Computed values

formula & space group & theory & result \\
\hline
PbFCl-type CaFBr & P4/nmm & GGA-PBEsol & unit cell volume 118.8 Å³; number of atoms in the cell 6; volume per atom 19.80 Å³ \\
B3N2Sb & I-4m2 & GGA-PBEsol & cell volume V (Z = 2) 116.9 Å³ \\
orthorhombic Ba₂TiSnO₆ & Pmm2 & GGA-PBEsol & cell volume V 134.2 Å³; number of formula units Z 1 \\
trigonal HgMgSeTe & P3m1 & SOGGA & unit-cell volume 244.0 Å³; number of formula units Z 2 \\
AlN & - & PET-OMat-S (machine-learned potential) & conventional cell volume (4 atoms) 42.53 Å³ \\
monoclinic Ti₂NbVO₈F₂ & Cm & HSE & unit cell volume (Z = 2) 421.3 Å³ \\
orthorhombic Ru₅Al₆ & Immm & r2SCAN+rVV10 & unit-cell volume 311.4 Å³; number of atoms in the cell 22 \\
rock-salt RbH & - & GGA-PBEsol & unit-cell volume 208.4 Å³; number of atoms in the cell 8 \\
cubic LiCu₃TiSe₄ & P4̄3m & r²SCAN & unit cell volume (Z = 1) 185.9 Å³; volume per atom 20.66 Å³ \\
Ta2Te3 & C2/m & optB86b-vdW & cell volume 524.0 Å³; number of atoms in the cell 20; volume per atom 26.20 Å³ \\
hexagonal ScMn₃Rh₃P₄ & P6̄m2 & PET-OMat-S (machine-learned potential) & conventional cell volume 146.0 Å³; number of formula units Z 1 \\
Ga2AlPSb2 & P3m1 & GGA-PBEsol & unit cell volume 154.2 Å³; number of formula units Z 1 \\
tetragonal Y₂Au₄Ga₃Al & P4̄m2 & r²SCAN & cell volume V 195.3 Å³; number of atoms in the cell 10 \\
rhombohedral LiScS₂ & R3̄m & r2SCAN+rVV10 & cell volume V (hexagonal axes) 212.3 Å³; number of atoms in the cell 12 \\
monoclinic CoNiW₂O₈ & C2/m & PBE+U & cell volume (Z = 4) 627.4 Å³ \\
tetragonal BaCaZr₂O₆ & P4/mmm & SevenNet-l3i5 (machine-learned potential) & volume of the conventional unit cell 149.1 Å³; number of formula units Z 1 \\
NbPtGe & Pnma & MS-B86bl & unit cell volume (12 atoms) 190.0 Å³ \\
monoclinic AlGa₃S₄Cl₄ & Cm & HSE06+D3 & conventional cell volume 589.2 Å³; number of formula units Z 2 \\
tetragonal Lu₂O₂Te & I4/mmm & GGA-PBE & unit-cell volume (Z = 2) 184.5 Å³; volume per atom 18.45 Å³ \\
MgZnSi2O6 & C2/c & GGA-PBEsol & volume of the conventional unit cell 562.0 Å³; number of atoms in the cell 40 \\
rhombohedral LuZnPO & R3̄m & MACE-MPA-0 (machine-learned potential) & unit cell volume (hexagonal axes, 24 atoms) 384.3 Å³; volume per atom 16.01 Å³ \\
YZrInGa & P4mm & OFR2 & unit cell volume 86.14 Å³; number of atoms in the cell 4; volume per atom 21.54 Å³ \\
cubic YIrTe & F4̄3m & r²SCAN & conventional cell volume (12 atoms) 278.4 Å³; volume per atom 23.20 Å³ \\
MgBeZn2S4 & I-42m & HSE & unit-cell volume 303.2 Å³; number of atoms in the cell 16; volume per atom 18.95 Å³ \\